CdSnTe4Tl2 (space group #121), electrons as charge carriers by r2SCAN with spin–orbit coupling (remark: The undoped crystal's own electrons and holes change the coefficient by 10 μV/K or more up to 10¹⁸ per cm³ at 600 K and up to 10¹⁹ at 900 K, and the second set's often at heavier doping and lower temperature too. Those values hang on the gap, and on giving electrons and holes the same relaxation time. r2SCAN usually makes a gap too narrow. HSE06 gives these bands a gap of 0.68 eV) => thermopower S with 1e+18 carriers/cm³ at 600 K -479 μV K⁻¹, thermopower S with 1e+19 carriers/cm³ at 600 K -355 μV K⁻¹, thermopower S with 1e+20 carriers/cm³ at 600 K -183 μV K⁻¹, thermopower S with 1e+21 carriers/cm³ at 600 K -64 μV K⁻¹
MgP6Zr5 (space group #12) by r²SCAN => E_f -1.39 eV per atom
BrClGd (space group #186), (10-14) surface by r2SCAN+rVV10 (remark: may be polar) => γ_surf 0.47 J m-2
MnNi5Pt6 (space group Cmmm) by r²SCAN => ρλ along the worst axis 11.1 ×10⁻¹⁶ Ω m², charge-current spin polarization P_j 54 %
CrO4Rh (space group #65) by r2SCAN+U => Cr–O nearest-neighbor distance 1.90 Å, Rh–O nearest-neighbor distance 1.94 Å
AgInGeSe4 (space group I-4), +1.5% uniaxial strain along [001], other dimensions held by HSE06 => lowest optical phonon frequency at Γ (imaginary shown as negative) 46.83 cm⁻¹
BF5Sr (space group #15) by HSE06 => theoretical bandgap 8.08 eV
CsI3Ni (space group #194), (10-11) surface, terminated by a half layer of I, with Ni beneath, from the bulk band edges by r2SCAN+U+rVV10 => surface EA 4.71 eV
La2Pd3ZnAl4 (space group P-4m2) by r²SCAN => absorption cross section per unit volume of a small sphere in water from 400 to 700 nm 28 μm²/μm³, absorption cross section per unit volume of a small sphere in water from 700 to 1350 nm 5.2 μm²/μm³
AgIn11Sr (space group #12) by r²SCAN => ħω_p 4.88 eV, rms electron group velocity at E_F 8.17 ×10⁵ m/s, figure of merit ρ_0λ 18.2 ×10⁻¹⁶ Ω m², lowest free-carrier plasma energy 4.65 eV, ħω_p (max) 5.19 eV, figure of merit ρλ along the optimal transport axis 16.3 ×10⁻¹⁶ Ω m²
DyPd2Sn (space group #225), (1 1 1) surface, terminated by a half layer of Dy, with Pd beneath by r²SCAN => out-of-plane displacement of outer dysprosium atoms (positive away from the slab centre) -0.19 Å
FeRu5Ti6 (space group #71), 57Fe Mössbauer spectrum by r²SCAN => Fe isomer shift relative to α-Fe -0.09 mm/s, Fe quadrupole splitting -0.05 mm/s, V_zz(Fe) -0.30 ×10²¹ V/m², Fe-site field-gradient asymmetry parameter 0.71
CoPPd (space group #129) by PBEsol => lowest optical phonon frequency at Γ (imaginary shown as negative) 79.79 cm⁻¹
Ag2CS3 (space group #11) by r²SCAN (remark: doubtful: it includes the strain energy of another functional's geometry) => E_f 0.07 eV per atom
Ag2Cr2GeS6 (space group #12) by r²SCAN => 44 component of the elastic stiffness tensor in Voigt notation 0.9 GPa, 55 component of the elastic stiffness tensor in Voigt notation 5.5 GPa, 66 component of the elastic stiffness tensor in Voigt notation 46.0 GPa, 15 component of the elastic stiffness tensor in Voigt notation 5.6 GPa, 25 component of the elastic stiffness tensor in Voigt notation 4.4 GPa, 35 component of the elastic stiffness tensor in Voigt notation 25.9 GPa
Hg2S3Se3Zn4 (space group #1), point defect Cl_S (site 2 of 3), 1 in 6 by OFR2 => theoretical largest spacing between adjacent energy levels near the Fermi level 0.315 eV, theoretical energy gap between occupied and unoccupied states 0.000 eV
Bi2Eu2OYb2 (space group #139), +3% biaxial strain in the (001) plane by PBEsol (remark: doubtful: the average over energy may be far from the value at the Fermi level itself, and can even change the other way) => electronic density of states near the Fermi level (within about 0.2 eV) 1.177 states/eV per atom
BiCsSTe (space group #160), point defect Vac_Cs⁰, 28-atom cell, from the pure elements by PET-MAD-S 1.6+D3(BJ) (machine-learned potential) => energy of formation 2.45 eV
LaAgMg2F8 (space group I4/mmm) by r²SCAN => mass density 4.91 g/cm³, energy relative to the most stable decomposition products 203 meV atom⁻¹, E_coh 4.85 eV per atom
CuOTeY (space group #129), at 5 GPa by HSE06 (remark: without LO-TO splitting) => highest phonon wavenumber at q = 0 (without LO–TO splitting) 515 cm⁻¹
Br6IrTl (space group #12) by r2SCAN+rVV10 => V_zz(Tl) -12.0 ×10²¹ V/m², Tl-site field-gradient asymmetry parameter 0.51
CdHg2SeTe2 (space group #36), hole-type charge carriers by HSE06 with spin–orbit coupling => thermopower S with 1e+18 carriers/cm³ at 300 K 413 μV K⁻¹, thermopower S with 1e+19 carriers/cm³ at 300 K 238 μV K⁻¹, thermopower S with 1e+20 carriers/cm³ at 300 K 109 μV K⁻¹, thermopower S with 1e+21 carriers/cm³ at 300 K 28 μV K⁻¹
AlSe (space group R3m) by r²SCAN => magnetic moment per atom 0.00 μ_B/atom
O10Sr4Zr3 (space group #139), electrons as charge carriers by HSE06 with spin–orbit coupling => thermopower S with 1e+18 carriers/cm³ at 600 K -551 μV K⁻¹, thermopower S with 1e+19 carriers/cm³ at 600 K -354 μV K⁻¹, thermopower S with 1e+20 carriers/cm³ at 600 K -166 μV K⁻¹, thermopower S with 1e+21 carriers/cm³ at 600 K -62 μV K⁻¹